DFT results

Task: estimate the HSE06 result for MnPt in #51.
Answer: unit cell volume 61.37 Å³ and number of atoms in the cell 4

Q: What does r²SCAN+D3(BJ)-ATM give for Al4Te4BrClI2 in #1?
A: The volume of the unit cell is 428.5 Å³ and the number of formula units Z is 1.

Task: estimate the r2SCAN result for ordered Hf0.5Zr0.5Si2C3 in #8.
Answer: unit-cell volume 289.8 Å³ and number of atoms in the cell 24

Q: What does r²SCAN+rVV10 give for Ag2CdGeTe4 in #82?
A: The conventional cell volume is 507.5 Å³ and the number of atoms in the cell is 16.

Task: estimate the r2SCAN result for MgCu in #221.
Answer: unit cell volume (2 atoms) 30.36 Å³

Task: estimate the N12 result for NdTeSe2O in P4/nmm.
Answer: conventional cell volume 226.1 Å³, number of formula units Z 2 and volume per atom 22.61 Å³

Task: estimate the r²SCAN+rVV10 result for Na2GeSe3 in #9.
Answer: unit cell volume (24 atoms) 662.4 Å³ and volume per atom 27.60 Å³

Q: What does CHGNet 0.3.0 (machine-learned potential) give for LaBiAl2O6 in #121?
A: The volume of the conventional unit cell (20 atoms) is 222.2 Å³.

Task: estimate the r2SCAN result for CaNiRhGe2 in #119.
Answer: conventional cell volume (10 atoms) 171.1 Å³

Task: estimate the r2SCAN result for WAl5 in #182.
Answer: conventional cell volume 181.3 Å³ and number of formula units Z 2

Task: estimate the LDA result for ZnAg3 in Pm-3m.
Answer: unit cell volume (4 atoms) 61.42 Å³

Q: What does r2SCAN give for ZnIn2Te3Se in #8?
A: The conventional cell volume is 458.7 Å³, the number of atoms in the cell is 14 and the volume per atom is 32.77 Å³.

Task: estimate the AM05 result for MgInAl in #74.
Answer: conventional cell volume (Z = 4) 266.5 Å³

Task: estimate the HSE12 result for Ba5SrLa2Cd8 in #139.
Answer: cell volume 1152 Å³ and number of formula units Z 2

Q: What does PBEsol give for Li2MgI4 in Cmmm?
A: The volume of the unit cell is 411.3 Å³ and the number of atoms in the cell is 14.

Task: estimate the r²SCAN+rVV10 result for Mg3ZrCd4 in #123.
Answer: unit cell volume (Z = 1) 164.5 Å³

Q: What does r2SCAN give for Mn2Rh3Pt4 in #12?
A: The unit cell volume is 261.0 Å³ and the number of atoms in the cell is 18.

Task: estimate the MS-B86bl result for LiKSSe4 in #82.
Answer: unit cell volume 473.3 Å³ and number of formula units Z 2

Q: What does PBEsol give for TaNb3Co4P4 in Pm?
A: The unit cell volume is 148.8 Å³ and the number of formula units Z is 1.

Task: estimate the PBEsol result for BaPt2As in #122.
Answer: cell volume V (16 atoms) 435.3 Å³ and volume per atom 27.20 Å³

Task: estimate the r²SCAN+rVV10 result for Cd4BeTe5 in Imm2.
Answer: unit cell volume 637.0 Å³, number of atoms in the cell 20 and volume per atom 31.85 Å³

Task: estimate the MACE-MPA-0 (machine-learned potential) result for Ga4PbSi in #160.
Answer: conventional cell volume (hexagonal axes) 396.1 Å³ and number of formula units Z 3

Task: estimate the LDA result for CaAgSeCl in #166.
Answer: volume of the conventional unit cell (hexagonal axes) 543.2 Å³ and number of atoms in the cell 24

Task: estimate the r2SCAN result for wurtzite CdO.
Answer: conventional cell volume 64.99 Å³ and number of atoms in the cell 4

Q: What does PET-OMAD-S (machine-learned potential) give for ScAgS2 in P-3m1?
A: The unit cell volume is 73.46 Å³ and the number of formula units Z is 1.

Task: estimate the PBEsol result for Y4O in Pm-3m.
Answer: volume of the conventional unit cell 116.0 Å³ and number of formula units Z 1

Q: What does MACE-MPA-0 (machine-learned potential) give for Y7Co2Te2 in #44?
A: The volume of the unit cell is 579.8 Å³, the number of atoms in the cell is 22 and the volume per atom is 26.35 Å³.

Q: What does r2SCAN give for Th4Mn6Ge4C3 in #12?
A: The cell volume is 593.6 Å³ and the number of atoms in the cell is 34.

Q: What does optB88-vdW give for Cs2AgAuBr5Cl in #42?
A: The unit-cell volume (40 atoms) is 1257 Å³ and the volume per atom is 31.42 Å³.

Q: What does MACE-MPA-0 (machine-learned potential) give for TiPdAu in #107?
A: The conventional cell volume is 98.61 Å³, the number of formula units Z is 2 and the volume per atom is 16.43 Å³.

Task: estimate the PET-OMat-S (machine-learned potential) result for Ti2CuAl in #47.
Answer: cell volume V 121.6 Å³ and number of atoms in the cell 8

Task: estimate the PBEsol result for Li2SrTaNbO7 in #129.
Answer: unit cell volume (24 atoms) 281.7 Å³